Within r2SCAN+rVV10, C16H23N3O5 [P1, #1] is found to have an energy above hull of 186 meV/atom, a cohesive energy of 4.66 eV/atom and a density of 1.41 g/cm³.